We ran DFT (r2SCAN) on orthorhombic Sr2Si in Pnma and found that its isotropic average of the electronic dielectric tensor is 12.42.
We ran PBEsol+U on monoclinic SrCuCrS<sub>3</sub> in P2<sub>1</sub>/m, No. 11 and found that its largest on-site spin moment is 3.334 μB.
When hexagonal HoPtAl in P-62m, No. 189 is calculated with DFT (r2SCAN), the exothermicity of the reaction with Mg(s) is 0.00 eV per Mg atom and the first-step mass gain due to Mg uptake is 0.0 %.
When orthorhombic BeZn<sub>4</sub>Se<sub>3</sub>Te<sub>2</sub> in Imm2, No. 44 is calculated with DFT (LDA), the V/N is 22.7 Å3/atom.